First-principles data

Co1 Li4 Ni3 O16 P4 [Pm] was studied in a learned potential, quasi-harmonic to first order, on a structure that the potential relaxed and DFT didn't, where its average linear thermal expansion coefficient at 300 K (machine-learning potential) equals 12.2 ×10⁻⁶ K⁻¹, its average coefficient of linear thermal expansion between 300 and 1000 K from a machine-learned interatomic potential equals 14.3 ×10⁻⁶ K⁻¹, its average Grüneisen parameter at 300 K from a machine-learning potential equals 1.42 and its thermal pressure coefficient αK_T at 300 K (MLIP) equals 4.01 MPa/K.
Within a learned potential, quasi-harmonic to first order, on a structure that the potential relaxed and DFT didn't, aluminium oxide (Al2O3) [R-3c] is found to have an average linear thermal expansion coefficient at 300 K (machine-learning potential) of 5.3 ×10⁻⁶ K⁻¹, an average coefficient of linear thermal expansion between 300 and 1000 K from a machine-learned interatomic potential of 7.3 ×10⁻⁶ K⁻¹, an average Grüneisen parameter at 300 K from a machine-learning potential of 1.32, a thermal pressure coefficient αK_T at 300 K (MLIP) of 4.04 MPa/K, a linear thermal expansion coefficient along the a axis at 300 K from a machine-learning potential of 5.0 ×10⁻⁶ K⁻¹ and a MLIP-predicted axial thermal expansion coefficient αb at 300 K of 5.0 ×10⁻⁶ K⁻¹. In the lab, it shows a linear thermal expansion coefficient of 8.3 10⁻⁶/K (α, 298 to 1273 K), a Grüneisen parameter of 1.32 (corundum, 298 K) and a linear thermal expansion coefficient of 7 10⁻⁶/K (sapphire, single crystal, in the basal plane).
Within a learned potential, quasi-harmonic to first order, on a structure that the potential relaxed and DFT didn't, TaIrSi [Pnma] is found to have an average linear thermal expansion coefficient at 300 K (machine-learning potential) of 6.0 ×10⁻⁶ K⁻¹, an average coefficient of linear thermal expansion between 300 and 1000 K from a machine-learned interatomic potential of 6.5 ×10⁻⁶ K⁻¹, an average Grüneisen parameter at 300 K from a machine-learning potential of 1.92, a thermal pressure coefficient αK_T at 300 K (MLIP) of 4.84 MPa/K, a linear thermal expansion coefficient along the a axis at 300 K from a machine-learning potential of 3.5 ×10⁻⁶ K⁻¹ and a MLIP-predicted axial thermal expansion coefficient αb at 300 K of 8.1 ×10⁻⁶ K⁻¹.